Calculated properties

DFT (r2SCAN) predicts that Nb3S6Y (space group P63/mcm, No. 193) has a F_vib(50 K) of 48 meV/atom, a F_vib(100 K) of 46 meV/atom, a F_vib(200 K) of 35 meV/atom, a F_vib(298 K) of 15 meV/atom, a F_vib(600 K) of -86 meV/atom and a F_vib(1000 K) of -278 meV/atom. DFT (r2SCAN) predicts that GaInS3SeZn (space group P1, No. 1) (remark: signs depend on the cell's orientation) has a second-order nonlinear coefficient d11 of -1.25 pm/V, a second-order nonlinear coefficient d16 of 1.18 pm/V, a second-order nonlinear coefficient d12 of -0.90 pm/V and a second-order nonlinear coefficient d13 of 0.11 pm/V. DFT (r2SCAN) predicts that AgRh2Sn4 (space group R-3m, No. 166) has a color coordinate L* of 77, an a* (CIELAB colour) of 2, a CIELAB yellow-blue coordinate b* of 0.00 and a C* value in CIELAB color space of 2. rigid-ion Morse (force field) gives CaO6Sc2Zr (space group R3, No. 146) (under an applied pressure of 5 GPa) a volume of 12.3 Å^3/atom. DFT (r2SCAN) predicts that Ir2Sc3 (space group P-3m1, No. 164) has an intraband plasma frequency of 3.78 eV, a square root of the mean-square Fermi velocity of 3.96 ×10⁵ m/s, an interconnect figure of merit ρλ of 14.9 ×10⁻¹⁶ Ω m², a minimum plasma energy ħω_p of 3.26 eV, an ωp,max of 4.65 eV and a resistivity × MFP along the best axis of 9.86 ×10⁻¹⁶ Ω m². hybrid DFT (HSE06) gives Bi_i in tetragonal scheelite bismuth orthovanadate a (3+/2+) defect level above the top of the valence band of 2.27 eV, a (3+/2+) defect level below the bottom of the conduction band of 1.02 eV, a (2+/1+) defect level above the top of the valence band of 3.21 eV and a (2+/1+) defect level below the bottom of the conduction band of 0.08 eV. derived from HSE06, and from the Bethe-Salpeter equation (on r²SCAN's bands, from G0W0's gap), with any spin-orbit correction gives Ca4Ta6O19 (space group I23) a first bright exciton energy with spin-orbit correction of 4.44 eV. DFT (r2SCAN) gives Ga6LaY2 (space group P6/mmm, No. 191) (remark: metallic, and in good metals electrons carry most of the heat) a Pugh's ratio B/G of 1.29, a longitudinal acoustic velocity of 5.09 km s⁻¹, a transverse speed of sound of 3.14 km s⁻¹, a mean sound velocity vm of 3.46 km s⁻¹, a θD of 369 K and a κ_min of 0.81 W m-1 K-1. DFT (r2SCAN) predicts that PPd3Sr (space group P4/nmm, No. 129) has a worst-axis ρ0λ of 22.8 ×10⁻¹⁶ Ω m². r²SCAN+rVV10 predicts that CoIn2LaTe (space group P4/mmm, No. 123) has an intraband plasma frequency of 2.50 eV, a square root of the mean-square Fermi velocity of 5.61 ×10⁵ m/s, an interconnect figure of merit ρλ of 45.7 ×10⁻¹⁶ Ω m², a minimum plasma energy ħω_p of 2.22 eV, an ωp,max of 2.62 eV and a resistivity × MFP along the best axis of 42.7 ×10⁻¹⁶ Ω m². DFT (r2SCAN) gives SrLa2YFe (space group P4/mmm) a worst-axis ρ0λ of 55.4 ×10⁻¹⁶ Ω m². DFT (r2SCAN) predicts that Ga3Mg2 (space group P4/mbm, No. 127) has a worst-axis ρ0λ of 10.5 ×10⁻¹⁶ Ω m². r²SCAN+rVV10 with HSE06 band edges predicts that the PtSi(100)/Cu2ZnSiS4(010) contact (remark: this method failed a lab check: a barrier's change between two metals on one substrate) has a φBn of 1.84 eV and a φBp of 0.86 eV. SevenNet-l3i5 (machine-learned potential) predicts that CsIrS2 (space group P-3m1, No. 164) has a volume of 23.5 Å^3/atom. r²SCAN+rVV10 predicts that CrK2Se6U2 (space group C2/m, No. 12) has an average Bader volume of K of 22.3 Å^3, an average Bader volume of Cr of 11.7 Å^3, an average Bader volume of U of 21.4 Å^3 and an average Bader volume of Se of 36.8 Å^3. DFT (r2SCAN) gives Cu3Si2 (space group R-3m, No. 166) an ε″ (interband, 3 eV) of 14 and an ε″ (interband, 5 eV) of 9.7. DFT (r2SCAN) predicts that AuIn3Sr2 (space group Fmmm, No. 69) has a color coordinate L* of 80, an a* (CIELAB colour) of 4, a CIELAB yellow-blue coordinate b* of 16 and a C* value in CIELAB color space of 17. DFT (r2SCAN) gives a dilute Al solute in Hf2N2Ti (space group C2/m, No. 12) (remark: it replaces Ti) a solution enthalpy at the solid solubility limit of 1.80 eV and a change in volume on solute incorporation of -2.3 Å³ per solute atom. DFT (r2SCAN) gives Ge6Ni6Zr (space group P6/mmm, No. 191) a nearest-neighbour Ni–Ge distance of 2.43 Å, a shortest Ge–Ge distance of 2.47 Å and a nearest-neighbour Zr–Ge distance of 2.64 Å. r²SCAN+rVV10 predicts that SnGeS3 (space group P21/c) has a shear modulus of 15.5 GPa, an E of 36.6 GPa, a Poisson's ratio ν of 0.18, a density of 3.90 g/cm^3, a bulk modulus of 14.6 GPa and a universal anisotropy factor AU of 2.1. When SnGeS3 (P21/c) is measured, the density is 3.879 g/cm³ (monoclinic, calculated from X-ray cell). DFT (r2SCAN) predicts that Co2Ni5Pt5 (space group C2/m) has a size of the spin moment per cobalt atom with spin-orbit interaction included of 2.16 Bohr magnetons, a size of the spin moment per nickel atom with spin-orbit interaction included of 0.87 Bohr magnetons, a size of the spin moment per platinum atom with spin-orbit interaction included of 0.37 Bohr magnetons and a net spin moment with SOC of 9.85 μB per formula unit. DFT (r2SCAN) gives La2NiPt3Al4 (space group P-4m2) a Fermi-level density of states of 0.74 per eV per atom. DFT (r2SCAN) gives Mo2O6Sr (space group P4/m, No. 83) a net spin moment of 0.00 μB per atom. r²SCAN+rVV10 predicts that AsGa3Se3 (space group Cm, No. 8) (T = 300 K) has a 3rd-order/2nd-order force ratio in percent for thermal displacements with classical statistics of 17, a four-phonon scattering as a percentage of all scattering of heat-carrying phonons of 17 and a percent of lattice heat conduction due to interband phonon tunneling of 1.